Simulation summary

We ran r2SCAN on Ba₂Au₂SnAs [P6̄m2, hexagonal] and found that its mean Bader effective charge Q_B of Ba is 1.36 e, its mean Bader effective charge Q_B of Au is -0.85 e, its mean Bader effective charge Q_B of Sn is -0.25 e and its mean Bader effective charge Q_B of As is -0.78 e.
We ran r²SCAN+rVV10 on Rb2AgHCl6 [P21/c] and found that its mean Bader effective charge Q_B of Rb is 0.88 e, its mean Bader effective charge Q_B of Ag is 0.89 e, its mean Bader effective charge Q_B of H is 0.42 e and its mean Bader effective charge Q_B of Cl is -0.51 e.
When Pd₈SiBi₂ [C2/m, monoclinic] is calculated with r2SCAN, the mean Bader effective charge Q_B of Pd is -0.29 e, the mean Bader effective charge Q_B of Si is 1.19 e and the mean Bader effective charge Q_B of Bi is 0.56 e.
We ran r²SCAN+rVV10 on KTl2SrBr5 [Cmc21] and found that its mean Bader effective charge Q_B of K is 0.83 e, its mean Bader effective charge Q_B of Tl is 0.69 e, its mean Bader effective charge Q_B of Sr is 1.58 e and its mean Bader effective charge Q_B of Br is -0.76 e.